Calculated properties

rhombohedral Ba3SrZn2W2O12 (R3m), vacancy on the tungsten sublattice, 3a (0, 0, 0.87); r²SCAN with HSE06 band edges; unpaired-electron count n_unp at a net charge of +4 0.00; unpaired-electron count n_unp at a net charge of +3 1; unpaired-electron count n_unp at a net charge of +2 2; unpaired-electron count n_unp at a net charge of -1 1; unpaired-electron count n_unp at a net charge of -2 0.00